Calculated properties

[r²SCAN+rVV10] Ba₂Ag₂TeSe₂ (#12): mean atoms-in-molecules (AIM) charge on Ag = 0.19 e, mean atoms-in-molecules (AIM) charge on Ba = 1.42 e, mean atoms-in-molecules (AIM) charge on Te = -1.02 e, mean atoms-in-molecules (AIM) charge on Se = -1.10 e
[r²SCAN] Sc5Pt4Sn (P4/mmm): real part of the dielectric function at 633 nm = -6.6, imaginary part of the dielectric constant at a wavelength of 633 nm = 11
[r²SCAN shifted to the HSE06 gap] Li₃AlF₆ (lithium aluminum fluoride) (#33): a-axis refractive index at 589 nm = 1.37, index of refraction along b at a wavelength of 589 nm = 1.37, refractive index along the c axis at 589 nm = 1.38; vs lab value: refractive index = 1.3714
[r²SCAN+rVV10] face-centered cubic Au (110) deposited on tetragonal InGaAs₂ (100) [zincblende (110)] (remark: this method failed a lab check: work of separation): work of separation = 1.51 J/m2
[r²SCAN shifted to the HSE06 gap] La₂BeGa₂O₇ (lanthanum beryllium gallium oxide) (#113): real part of the refractive index at 589 nm with the electric field perpendicular to c = 1.90, refractive index along the c axis at 589 nm = 1.92
[r²SCAN+U] Ni2IrO5 (C2/m): atomic volume = 11.2 Å³/atom
[r²SCAN+rVV10] MgZn₅O₆ (magnesium zinc oxide) (#115), Ni incorporated on the Zn sublattice (Ni_Zn) (site 1 of 3), 1 in 20: computed maximum gap around the Fermi energy = 0.451 eV, computed occupied-unoccupied gap = 0.451 eV
[r²SCAN] Hf2Ru5AlB2 (P4/mbm): mean atoms-in-molecules (AIM) basin volume for Hf = 12.1 Å3, mean atoms-in-molecules (AIM) basin volume for Ru = 17.3 Å3, mean atoms-in-molecules (AIM) basin volume for Al = 6.0 Å3, mean atoms-in-molecules (AIM) basin volume for B = 7.6 Å3
[r²SCAN+rVV10] K₃BAs₂ (#15), (110)-oriented surface, outermost layer KAs, subsurface K: E − E_VBM of occupied surface states = 0.12 eV, mean of the two principal surface stresses (tension positive) = 0.1 N/m
[WC] MgSnF6 (C2/m): atomic volume = 14.3 Å³/atom
[optB88-vdW] orthorhombic LaYO3 (Pnma), Ba substituting for Y, 12.5% Ba: total spin moment per cell = 1 μ_B, highest spin magnetic moment among all atomic sites = 0.549 μ_B
[r²SCAN+rVV10] YBiZrO₅ (yttrium bismuth zirconium oxide) (#160): density = 7.46 g/cc, energy relative to competing phases = 104 meV per atom, cohesive energy (E_coh) = 6.36 eV atom⁻¹
[r²SCAN+rVV10 and r²SCAN] 3R-MoSeS (#160): maximum longitudinal piezoelectric coefficient e33* = 0.56 C/m², piezoelectric coefficient d33 maximized over crystal orientation = 8.3 pC/N, maximum shear piezoelectric charge constant = 8.6 pC/N, magnitude of the hydrostatic piezoelectric coefficient dh = 7.6 pC/N, effective g33 along the optimum direction = 136 mV m/N, square of the maximum thickness-mode electromechanical coupling factor = 4.9 %
[r²SCAN] Mn-Ir-Zn compound MnIrZn₂ (#139): volume scaling exponent of the magnetic moment = 0.40, bulk modulus = 161 GPa
[r²SCAN] V₅Ga₂Si (vanadium gallium silicide) (#140): density of states at the Fermi energy = 0.31 per eV per atom
[r²SCAN] YRh₃B (yttrium rhodium boride) (#221), on the lattice of ScRh3B: density of states within about 0.2 eV of the Fermi energy = 0.623 states/eV per atom
[r²SCAN with HSE06 band edges] γ-Ca₃(PO₄)₂, N incorporated on the O sublattice (N_O), site 18h at 0.16 0.84 0.57 (remark: further charges may be stable): zero-phonon energy for electron capture at a centre of charge 0 = 4.88 eV, reorganisation energy λ for electron capture by a centre of charge 0 = 1.68 eV, mean phonon energy Eph for capture of an electron by the 0 charge state = 73 meV, HR factor S, lower limit (e⁻ capture, charge state 0) = 23.0, PL band maximum ħω_max for radiative capture of a CBM electron in charge state 0 = 3.21 eV
[r²SCAN with HSE06 band edges] alpha-Si₃N₄, Ga incorporated on the Si sublattice (Ga_Si), site 6c at 0.09 0.83 0.29, in the growth that favours it most (remark: further charges may be stable): formation energy E_f of the defect with charge +1 for a Fermi level at the top of the valence band = 2.89 eV, formation energy E_f of the defect with charge 0 for a Fermi level at the top of the valence band = 2.38 eV, formation energy E_f of the defect with charge -1 for a Fermi level at the top of the valence band = 3.52 eV
[r²SCAN] body-centered cubic K: density of states at the Fermi energy = 0.72 per eV per atom
[r²SCAN+rVV10] RbCrP₂Se₅S₂ (#5): selenium 4p band centre (filled states only, valence band top at zero) = -2.39 eV, 3p orbital population per S atom (occupied states) = 4.6, sulfur 3p band centre (filled states only, valence band top at zero) = -2.79 eV
[r²SCAN] Zr-Rh-Zn compound Zr₂RhZn (#123): bare intraband plasma frequency ħω_p = 4.43 eV, lowest of the three principal unscreened plasma energies = 4.16 eV, lowest plasmon energy = 15.29 eV, plasmonic FOM (−Re ε/Im ε) at 633 nm = 0.20, solar absorptance of an opaque sample = 41 %, visible light transmittance of a 10 nm film = 24 %
[r²SCAN] Ba-Sr-Ag compound BaSrAg (#61): formation energy per atom = -0.17 eV atom⁻¹
[r²SCAN] Mg-Zr-Co compound Mg₂ZrCo (#99): abs. cross section per particle volume (small sphere in water, 400–700 nm) = 14 μm²/μm³, abs. cross section per particle volume (small sphere in water, 700–1350 nm) = 5.6 μm²/μm³
[r²SCAN+rVV10] LaZnPO (#129): density = 5.84 g/cc, energy relative to competing phases = -114 meV per atom, cohesive energy (E_coh) = 5.18 eV atom⁻¹